{"compound": "pyrochlore La2Hf2O7", "space_group": "Fd-3m", "system": "N on O's site, site 8a at 0.12 0.12 0.12", "method": "r2SCAN with HSE06 band edges", "unpaired electrons (charge +3)": 0.00, "unpaired electrons (charge +2)": 1, "unpaired electrons (charge +1)": 0.00, "unpaired electrons (charge 0)": 1, "unpaired electrons (charge -1)": 0.00}
{"compound": "chalcopyrite ZnSiAs2", "space_group": "I-42d", "system": "Cr on Zn's site", "method": "r2SCAN with HSE06 band edges", "unpaired electrons (charge +1)": 3, "unpaired electrons (charge 0)": 4, "unpaired electrons (charge -1)": 5}
{"compound": "LaNbO4", "space_group": "I41/a", "system": "Ti on Nb's site", "method": "r2SCAN with HSE06 band edges", "remark": "further charges may be stable", "unpaired electrons (charge +2)": 1, "unpaired electrons (charge +1)": 0.00, "unpaired electrons (charge -1)": 0.00}
{"compound": "Ag₂Al₂Te₃S", "space_group": "C2, No. 5", "system": "V_S center", "method": "r2SCAN+rVV10 with HSE06 band edges", "unpaired electrons (charge +2)": 0.00, "unpaired electrons (charge 0)": 0.00, "unpaired electrons (charge -1)": 1, "unpaired electrons (charge -2)": 0.00}